[r2SCAN+rVV10] Ra2MgCl6 [Fm-3m]: ρ = 4.89 g/cc, energy relative to competing phases = 5 meV/atom, cohesive energy per atom = 4.17 eV/atom
[r2SCAN] CsBiO3 [R-3]: ρ = 6.40 g/cc, energy relative to competing phases = -43 meV/atom, cohesive energy per atom = 3.54 eV/atom
[r2SCAN] PbSO3 [R3m]: ρ = 5.93 g/cc, energy relative to competing phases = 170 meV/atom, cohesive energy per atom = 4.18 eV/atom; vs experiment: PbSO3 (scotlandite, P21/m): density = 6.37 g/cm³ (measured specific gravity)
[r2SCAN] GaAlGe2Te2 [R3m]: ρ = 4.76 g/cc, energy relative to competing phases = 0 meV/atom, cohesive energy per atom = 3.45 eV/atom